First-principles data

AgFeSr2O6 (R-3, No. 148); HSE06; cell volume V (hexagonal axes): 362.1 Å³; number of formula units Z: 3
ordered Mg0.25Cd0.75S0.5Se0.5 (R3m, No. 160); GGA-PBEsol; volume of the conventional unit cell (hexagonal axes, 24 atoms): 490.9 Å³
MoZrO6 (Pmm2, No. 25); PET-OMAD-S (machine-learned potential); conventional cell volume (8 atoms): 123.8 Å³
Sc2ZnS4 (Fd-3m, No. 227); vdW-DF-cx; cell volume V: 1132 Å³; number of atoms in the cell: 56; volume per atom: 20.22 Å³
Al3AgSc3Ge2 (P-62m, No. 189); r²SCAN; unit cell volume (Z = 1): 161.5 Å³; volume per atom: 17.95 Å³
tetragonal MnCuAs; GGA-PBE; unit cell volume: 87.09 Å³; number of atoms in the cell: 6
TaBaO3 (Pm-3m, No. 221); SevenNet-0 (machine-learned potential); volume of the unit cell (Z = 1): 70.89 Å³
Al3Au4La2 (Cmce, No. 64); r²SCAN; unit-cell volume: 750.2 Å³; number of atoms in the cell: 36; volume per atom: 20.84 Å³
PdBeLiBr5 (Cm, No. 8); r²SCAN+rVV10; conventional cell volume (16 atoms): 406.7 Å³; volume per atom: 25.42 Å³
BaSr2P2O8 (R-3m, No. 166); r²SCAN; unit cell volume (hexagonal axes, 39 atoms): 520.6 Å³
ordered AgGe0.5Sn0.5 (P4/mmm, No. 123); r²SCAN+SOC; unit-cell volume: 79.04 Å³; number of atoms in the cell: 4
ScSF (P63/mmc, No. 194); PET-OMat-S (machine-learned potential); cell volume (6 atoms): 88.74 Å³; volume per atom: 14.79 Å³